Simulation summary

We ran r2SCAN+rVV10 on SrZrTe4 [Cmcm] and found that its ⟨ε2^inter⟩ (800–2500 nm) is 11.
When Cu2HgGeSeS3 [Cm] is calculated with DFT-r2SCAN, the bulk modulus B is 73 GPa.
When Mg5Bi [Pmmn, orthorhombic] is calculated with DFT-r2SCAN (remark: metallic, and in good metals electrons carry most of the heat), the Pugh's ductility index (B/G) is 2.56, the compressional wave velocity is 4.03 km/s, the transverse acoustic velocity is 2.04 km/s, the Debye velocity is 2.29 km/s, the θD is 237 K and the κL,min is 0.55 W/mK.
When H in an interstitial position (H_{i}) in KScO2 [R-3m, rhombohedral] (in the growth regime where the defect forms most readily) is calculated with r2SCAN with HSE06 band edges, the formation energy (charge +1, Fermi level at VBM) is -1.26 eV and the formation energy (charge -1, Fermi level at VBM) is 6.28 eV.
We ran DFT (LDA) on SiGeO4 [P1, triclinic] (remark: doubtful: it includes the strain energy of another functional's geometry) and found that its GeO2–SiO2 mixing energy (C2 endmembers as reference) is 15.17 meV per atom.
When PtRuO4 [Cmmm, orthorhombic] is calculated with DFT-r2SCAN, the orbital-resolved DOS at EF for Pt 5d (eV⁻¹ per Pt atom) is 0.045, the orbital-resolved DOS at EF for Ru 4d (eV⁻¹ per Ru atom) is 0.15 and the orbital-resolved DOS at EF for O 2p (eV⁻¹ per O atom) is 0.034.
When Te2O5 (ditellurium pentoxide) [P21, monoclinic] (at T = 300 K) is calculated with DFT-r2SCAN, the median vg of heat-carrying phonons along the direction of lowest κ is 1.4 km/s and the τ_median of heat carriers along the axis of smallest κ is 21 ps.
When Ba3Y2O6 [Pbam] is calculated with DFT-r2SCAN, the elastic modulus c44 is 23.7 GPa, the elastic modulus c55 is 29.9 GPa and the elastic modulus c66 is 36.4 GPa.